Simulation summary

* Na2Zn in I4/mcm: r2SCAN meta-GGA wavenumber of the lowest-lying optical phonon at the Brillouin zone centre (negative if imaginary) 56.72 cm^-1
* B1 PbSe, -1% biaxial strain parallel to (111): DFT (PBEsol) wavenumber of the lowest-lying optical phonon at the Brillouin zone centre (negative if imaginary) 49.11 cm^-1
* monoclinic GeMn2MoO7 in #8: PET-OMat-S (machine-learned potential) wavenumber of the lowest-lying optical phonon at the Brillouin zone centre (negative if imaginary) 90.87 cm^-1
* Ag2CuRu in P3m1: DFT (PBEsol) wavenumber of the lowest-lying optical phonon at the Brillouin zone centre (negative if imaginary) 57.16 cm^-1
* trigonal C2HfNTi2 in #164: r2SCAN meta-GGA wavenumber of the lowest-lying optical phonon at the Brillouin zone centre (negative if imaginary) 158.9 cm^-1, phonon-induced electrical resistivity parallel to the basal plane at 300 K 14.68 μΩ-cm, c-axis resistivity due to electron-phonon scattering at 300 K 17.24 μΩ-cm, electron-phonon coupling strength λ 0.380, electron MFP at 300 K 9.287 nm
* CdCl2-type Br2Cd in #166, uniaxial strain ∥ [11-20]: +3%: PBE+D3(BJ) wavenumber of the lowest-lying optical phonon at the Brillouin zone centre (negative if imaginary) 74.56 cm^-1, direction-averaged lattice contribution to the thermal conductivity at 300 K 1.421 W/(m K), κ_L (⊥ c, 300 K) 1.833 W/(m K), c-axis phonon thermal conductivity κ_ph at T = 300 K 0.598 W/(m K), average lattice thermal conductivity of the isotopically pure crystal at 300 K 1.425 W/(m K)
* wurtzite AlP, +2% biaxial strain parallel to (0001): DFT (PBE) wavenumber of the lowest-lying optical phonon at the Brillouin zone centre (negative if imaginary) 105.5 cm^-1
* rhombohedral KS2Y in #166: DFT (PBEsol) wavenumber of the lowest-lying optical phonon at the Brillouin zone centre (negative if imaginary) 106.5 cm^-1, direction-averaged lattice contribution to the thermal conductivity at 300 K 4.912 W/(m K), κ_L (⊥ c, 300 K) 5.930 W/(m K), c-axis phonon thermal conductivity κ_ph at T = 300 K 2.877 W/(m K), average lattice thermal conductivity of the isotopically pure crystal at 300 K 4.951 W/(m K)
* tetragonal CuIr in #123: MACE-MPA-0 (machine-learned potential) wavenumber of the lowest-lying optical phonon at the Brillouin zone centre (negative if imaginary) 143.6 cm^-1
* HfNbC2 in P4/mmm: r2SCAN meta-GGA wavenumber of the lowest-lying optical phonon at the Brillouin zone centre (negative if imaginary) 187.7 cm^-1, phonon-induced electrical resistivity parallel to the basal plane at 300 K 27.63 μΩ-cm, c-axis resistivity due to electron-phonon scattering at 300 K 17.46 μΩ-cm, electron-phonon coupling strength λ 0.747, electron MFP at 300 K 5.014 nm
* orthorhombic GaIn3 in #65, under an applied pressure of 4 GPa: DFT-LDA wavenumber of the lowest-lying optical phonon at the Brillouin zone centre (negative if imaginary) 29.64 cm^-1
* MgCu2-type BaPd2: DFT (PBE) wavenumber of the lowest-lying optical phonon at the Brillouin zone centre (negative if imaginary) 83.48 cm^-1